Task: estimate the r²SCAN result for MgPdZn₂Ga [Cmcm, #63].
Answer: elastic constant C44 47.6 GPa, elastic constant C55 74.5 GPa and elastic constant C66 16.1 GPa